DFT results

r2SCAN+rVV10 run on ThPd2Cs2Te4 (C2/m) finished: Cs 5p orbital occupancy per atom = 6.0, occupied Cs 5p band center relative to the Fermi level = -9.20 eV, Pd 4d orbital occupancy per atom = 9.4, occupied Pd 4d band center relative to the Fermi level = -2.49 eV, Th 6d orbital occupancy per atom = 2.5, Th 5f orbital occupancy per atom = 0.6
r²SCAN run on Sr3Au4In (Immm) finished: Au 5d orbital occupancy per atom = 9.8, occupied Au 5d band center relative to the Fermi level = -4.67 eV, In 5s orbital occupancy per atom = 1.6, occupied In 5s band center relative to the Fermi level = -5.41 eV, In 5p orbital occupancy per atom = 2.6, occupied In 5p band center relative to the Fermi level = -2.56 eV
r²SCAN run on MgNa2TeS4 (Imma) finished: Te 5s orbital occupancy per atom = 2.0, centre of gravity of the occupied Te 5s states with respect to the top of the valence band = -11.24 eV, Te 5p orbital occupancy per atom = 2.9, S 3p orbital occupancy per atom = 5.0, centre of gravity of the occupied S 3p states with respect to the top of the valence band = -2.22 eV
r²SCAN run on NpPtPbO6 (P-31c) finished: Np 6d orbital occupancy per atom = 1.6, centre of gravity of the occupied Np 6d states with respect to the top of the valence band = -4.29 eV, Np 5f orbital occupancy per atom = 3.6, centre of gravity of the occupied Np 5f states with respect to the top of the valence band = -1.66 eV, O 2p orbital occupancy per atom = 4.6, centre of gravity of the occupied O 2p states with respect to the top of the valence band = -3.18 eV
r2SCAN+rVV10 run on BiBaAs2 (C2/m) finished: As 4s orbital occupancy per atom = 1.8, occupied As 4s band center relative to the Fermi level = -10.80 eV, As 4p orbital occupancy per atom = 3.9, occupied As 4p band center relative to the Fermi level = -2.91 eV
r²SCAN run on MgSeO3 (Pnma) finished: Se 4p orbital occupancy per atom = 2.1, centre of gravity of the occupied Se 4p states with respect to the top of the valence band = -5.05 eV, O 2p orbital occupancy per atom = 5.1, centre of gravity of the occupied O 2p states with respect to the top of the valence band = -3.04 eV
r²SCAN run on K2CuF5 (P4/mmm) finished: K 3p orbital occupancy per atom = 6.0, centre of gravity of the occupied K 3p states with respect to the top of the valence band = -10.15 eV, Cu 3d orbital occupancy per atom = 8.7, centre of gravity of the occupied Cu 3d states with respect to the top of the valence band = -3.42 eV, F 2p orbital occupancy per atom = 5.7, centre of gravity of the occupied F 2p states with respect to the top of the valence band = -2.02 eV
r2SCAN+U run on CoV5P6O24 (P1) finished: O 2p orbital occupancy per atom = 5.0, centre of gravity of the occupied O 2p states with respect to the top of the valence band = -4.80 eV